HSE06 hybrid DFT predicts that Fe at an interstitial site (Fe_i) in amorphous TiO2 (mean value for the sites sampled) (remark: this method missed its lab check; a learned potential made the glass; only 2 of 6 sites gave a value) has a vertical charge transition level above the VBM, charge +3 to +4 of -0.14 eV and a vertical trap depth below the conduction band edge for q = +3 → +4 of 4.41 eV.
HSE06 hybrid DFT predicts that Sr incorporated on the Zn site (Sr_Zn) in amorphous InGaZnO4 (mean value for the sites sampled) (remark: this method missed its lab check; a learned potential made the glass; only 1 of 6 sites gave a value) has a vertical charge transition level above the VBM, charge 0 to +1 of -0.16 eV and a vertical trap depth below the conduction band edge for q = 0 → +1 of 2.93 eV.
HSE06 hybrid DFT gives Zr on Al's site in amorphous AlN (mean over sites) (remark: this method missed its lab check in oxides; a learned potential made the glass) a vertical charge transition level above the VBM, charge 0 to +1 of 1.93 eV and a vertical trap depth below the conduction band edge for q = 0 → +1 of 1.63 eV.
HSE06 hybrid DFT gives Si on the Hf site (Si_Hf) in amorphous HfSiO4 (mean value for the sites sampled) (remark: this method missed its lab check; a learned potential made the glass; only 2 of 6 sites gave a value) a vertical charge transition level above the VBM, charge +1 to 0 of 2.80 eV, a vertical trap depth below the conduction band edge for q = +1 → 0 of 3.14 eV, a vertical charge transition level above the VBM, charge -1 to 0 of 2.45 eV and a vertical trap depth below the conduction band edge for q = -1 → 0 of 3.54 eV.
HSE06 hybrid DFT gives F incorporated on the N site (F_N) in amorphous Si3N4 (mean value for the sites sampled) (remark: this method missed its lab check in oxides; a learned potential made the glass; only 1 of 6 sites gave a value) a vertical charge transition level above the VBM, charge +1 to +2 of 0.08 eV, a vertical trap depth below the conduction band edge for q = +1 → +2 of 4.36 eV, a vertical charge transition level above the VBM, charge 0 to +1 of -0.42 eV and a vertical trap depth below the conduction band edge for q = 0 → +1 of 4.33 eV.
HSE06 hybrid DFT gives C incorporated on the O site (C_O) in amorphous Al2SiO5 (mean value for the sites sampled) (remark: this method missed its lab check; a learned potential made the glass; HSE06 spreads holes too much in silica) a vertical charge transition level above the VBM, charge 0 to -1 of 5.30 eV, a vertical trap depth below the conduction band edge for q = 0 → -1 of 0.39 eV, a vertical charge transition level above the VBM, charge -1 to 0 of 0.97 eV, a vertical trap depth below the conduction band edge for q = -1 → 0 of 4.78 eV, a vertical charge transition level above the VBM, charge -1 to -2 of 5.46 eV and a vertical trap depth below the conduction band edge for q = -1 → -2 of 0.28 eV.
HSE06 hybrid DFT predicts that Rh on La's site in amorphous La2O3 (mean over sites) (remark: this method missed its lab check; a learned potential made the glass) has a vertical charge transition level above the VBM, charge +1 to 0 of 2.56 eV, a vertical trap depth below the conduction band edge for q = +1 → 0 of 2.21 eV, a vertical charge transition level above the VBM, charge 0 to +1 of 0.51 eV, a vertical trap depth below the conduction band edge for q = 0 → +1 of 4.26 eV, a vertical charge transition level above the VBM, charge 0 to -1 of 3.42 eV and a vertical trap depth below the conduction band edge for q = 0 → -1 of 1.39 eV.